Cu2InBSe4 (I-4) was studied in r²SCAN, where its ab-plane effective electron mass equals 0.12 m_e and its electron effective mass along the c axis equals 0.15 m_e.
Within r²SCAN, monoclinic Rb2Zn(CO3)2 (C2/m) is found to have an electron effective mass along the b axis of 0.44 m_e, an effective mass mn* for electrons 22° away from [101] of 1.6 m_e and an effective mass mn* for electrons 11° away from [10−1] of 2.6 m_e.
monoclinic C14H18Cl4MoN2 (C2/m) was studied in r2SCAN+rVV10, where its electron effective mass along the b axis equals 2.2 m_e and its electron effective mass along the c axis equals 15 m_e.
monoclinic ordered TlI0.4Cl0.6 (C2/m) was studied in r2SCAN+rVV10, where its electron effective mass along the b axis equals 0.29 m_e, its electron effective mass at 5° from the normal to the ab plane equals 0.33 m_e and its electron mass 5° off the a-axis equals 0.42 m_e.
monoclinic K3Pu2SbTe6 (C2/m) was studied in r2SCAN+rVV10, where its electron effective mass along the b axis equals 8.0 m_e and its effective mass of electrons along the crystallographic a axis equals 23 m_e.
Within r²SCAN, monoclinic KNaHfS3 (C2/m) is found to have an electron effective mass at 5° from the normal to the bc plane of 0.64 m_e, an effective mass mn* for electrons 5° away from the c axis of 1.1 m_e and an electron effective mass along the b axis of 1.8 m_e.
monoclinic TlCeP2S7 (P21/c) was studied in r2SCAN+rVV10, where its electron effective mass along the c axis equals 48 m_e.
Within r²SCAN, monoclinic AgV2O6 (C2/c) is found to have an effective mass mn* for electrons 5° away from [10−1] of 4.6 m_e, an electron effective mass along the b axis of 10 m_e and an electron effective mass at 27° from the normal to the ab plane of 13 m_e.
Within r²SCAN, trigonal NaCaTmF6 (P3) is found to have an ab-plane effective electron mass of 0.56 m_e and an electron effective mass along the c axis of 0.60 m_e.
monoclinic Sr2Al(CO3)F5 (P21/c) was studied in r²SCAN, where its electron mass 6° off the a-axis equals 1.6 m_e, its electron effective mass at 6° from the normal to the ab plane equals 2.2 m_e and its electron effective mass along the b axis equals 3.2 m_e.
AgPd(SO4)2 (C2/m) was studied in r²SCAN, where its electron effective mass along the b axis equals 1.2 m_e, its effective mass mn* for electrons 16° away from [10−1] equals 2.0 m_e and its effective mass mn* for electrons 24° away from [101] equals 11 m_e.
Within r2SCAN+rVV10, trigonal Ba3OS2 (P-3m1) is found to have an ab-plane effective electron mass of 0.46 m_e and an electron effective mass along the c axis of 0.49 m_e.
monoclinic NiFeCl5 (C2/c) was studied in r2SCAN+U+rVV10, where its effective mass mn* for electrons 2° away from the c axis equals 2.7 m_e, its electron effective mass along the b axis equals 4.3 m_e and its electron effective mass at 2° from the normal to the bc plane equals 5.4 m_e.
rhombohedral KTlPb2Cl6 (R3) was studied in r2SCAN+rVV10, where its ab-plane effective electron mass equals 1.7 m_e and its electron effective mass along the c axis equals 2.7 m_e.
monoclinic Mn3NbO8 (Cc) was studied in r2SCAN+U, where its electron effective mass along the b axis equals 4.6 m_e, its electron mass 6° off the a-axis equals 11 m_e and its electron effective mass at 6° from the normal to the ab plane equals 41 m_e.
monoclinic Na5OsO6 (C2/m) was studied in r²SCAN, where its effective mass mn* for electrons 11° away from [10−1] equals 2.3 m_e, its effective mass mn* for electrons 12° away from [101] equals 5.5 m_e and its electron effective mass along the b axis equals 9.4 m_e.
Within r2SCAN+rVV10, tetragonal Rb2US4 (I4/mmm) is found to have an ab-plane effective electron mass of 1.5 m_e.
Within r²SCAN, KBiMo2O8 (P-3m1) is found to have an ab-plane effective electron mass of 1.6 m_e and an electron effective mass along the c axis of 2.1 m_e.
Within r2SCAN+rVV10, tetragonal Ba4P2O (I4mm) is found to have an ab-plane effective electron mass of 0.24 m_e and an electron effective mass along the c axis of 0.88 m_e.
Within r2SCAN+rVV10, monoclinic GeIr2Se5 (P2/m) is found to have an effective mass of electrons along the crystallographic a axis of 0.49 m_e, an electron effective mass along the b axis of 1.2 m_e and an effective electron mass along c* of 11 m_e.
CsTl2TmCl6 (R3) was studied in r2SCAN+rVV10, where its ab-plane effective electron mass equals 1.4 m_e and its electron effective mass along the c axis equals 0.70 m_e.
trigonal Bi2CdO6 (P321) was studied in r²SCAN, where its ab-plane effective electron mass equals 0.18 m_e and its electron effective mass along the c axis equals 0.16 m_e.
triclinic C10H21NO7Zn (P-1) was studied in r2SCAN+rVV10, where its electron mass 4° off the a-axis equals 4.8 m_e, its effective mass mn* for electrons 8° away from [1−1−1] equals 26 m_e and its effective mass mn* for electrons 4° away from [01−1] equals 43 m_e.
Within r²SCAN, Li3Tb2HoSe6 (C2/m) is found to have an effective mass of electrons along the crystallographic a axis of 0.41 m_e, an electron effective mass along the b axis of 0.41 m_e and an effective electron mass along c* of 0.54 m_e.